Crystal & Space group & Functional & Refractive index at 589 nm (nearly perpendicular to the ab plane) & Refractive index at 589 nm (along b) & Refractive index at 589 nm (at 5° from a) \\
\hline
C₉H₁₃Cl₂NO₂ & P2₁, monoclinic & r2SCAN+rVV10 shifted to the HSE06 gap & 1.67 & 1.69 & 1.71 \\